DFT results

DFT-HSE06 gives MgAu₅As in P4/mmm a cell volume per atom of 18.6 Å3/atom.